| Compound | Symmetry | Theory | Result |
|---|---|---|---|
| vacancy-ordered double perovskite cesium tellurium chloride | - | CHGNet 0.3.0 (machine-learned potential) | cell volume (Z = 4) 1277 Å³ |
| orthorhombic zinc tin nitride | Pna21, #33 | HSE06 hybrid DFT | unit-cell volume 215.2 Å³; number of formula units Z 4; volume per atom 13.45 Å³ |
| ferroelectric lithium niobate | - | GGA-PBEsol | volume of the conventional unit cell (hexagonal axes, 30 atoms) 315.0 Å³ |
| Ni2CuSn | Ama2, #40 | PET-OMat-S (machine-learned potential) | unit cell volume 213.3 Å³; number of atoms in the cell 16; volume per atom 13.33 Å³ |
| rhombohedral titanium trifluoride | R-3c, #167 | B3LYP | volume of the conventional unit cell (hexagonal axes, Z = 6) 373.9 Å³ |
| Sr5Ca3Ru2N8 | P1 | r2SCAN meta-GGA | volume of the conventional unit cell 303.6 Å³; number of atoms in the cell 18 |
| In4As3Sb | R3m, #160 | GGA-PBEsol | unit cell volume (hexagonal axes) 714.2 Å³; number of formula units Z 3 |
| Cu2CaSiSe4 | I-42m, #121 | GGA-PBEsol | volume of the unit cell (Z = 2) 360.9 Å³ |
| K2NiF4-type Rb2ZnF4 | I4/mmm | MACE-MPA-0 (machine-learned potential) | conventional cell volume 249.5 Å³; number of formula units Z 2 |
| MgY2 | I4/mmm, #139 | SevenNet-0 (machine-learned potential) | unit-cell volume (6 atoms) 176.1 Å³ |
| Ca2Zn3CdSe2Te4 | C2, #5 | vdW-DF2 | unit cell volume 845.1 Å³; number of atoms in the cell 24 |
| Sc2ZrN2 | Immm, #71 | GGA-PBEsol | unit cell volume (10 atoms) 138.5 Å³; volume per atom 13.85 Å³ |
| InAl2P3 | I-4m2, #119 | GGA-PBEsol | cell volume V 263.7 Å³; number of formula units Z 2 |
| magnesium metaborate | I4/m, #87 | HSE06 hybrid DFT | volume of the conventional unit cell 135.3 Å³; number of formula units Z 2 |
| PdZn2Al | P63/mmc, #194 | r2SCAN meta-GGA | cell volume V (8 atoms) 122.5 Å³ |
| iridium | Cmcm, #63 | MACE-MPA-0 (machine-learned potential) | cell volume V 57.77 Å³; number of atoms in the cell 4 |
| Y4GeAsS2 | P2/m, #10 | r2SCAN meta-GGA | unit-cell volume (8 atoms) 186.4 Å³ |
| Cd2HgS3 | P3m1, #156 | PET-OMAD-S (machine-learned potential) | cell volume (6 atoms) 149.6 Å³ |
| lanthanum copper oxysulfide | P4/nmm, #129 | GGA-PBEsol | conventional cell volume 129.9 Å³; number of atoms in the cell 8; volume per atom 16.23 Å³ |
| VRuFeIn | F-43m, #216 | PET-OMat-S (machine-learned potential) | unit-cell volume 229.8 Å³; number of atoms in the cell 16; volume per atom 14.36 Å³ |
| AgCuSn | I4/mmm, #139 | DFT-LDA | cell volume V 209.4 Å³; number of formula units Z 4 |
| Pt2Ni2GeSi3 | Pm | PET-OMat-S (machine-learned potential) | unit cell volume 112.9 Å³; number of atoms in the cell 8; volume per atom 14.11 Å³ |
| A15 Zr3Au | Pm-3n | PET-OMat-S (machine-learned potential) | cell volume V 169.3 Å³; number of formula units Z 2 |
| LiHf2N3 | P-3m1, #164 | r2SCAN meta-GGA | unit cell volume 68.67 Å³; number of formula units Z 1; volume per atom 11.44 Å³ |